formula; functional; volume of the unit cell (2 atoms) [Å³]
hcp copper; r2SCAN+rVV10; 22.73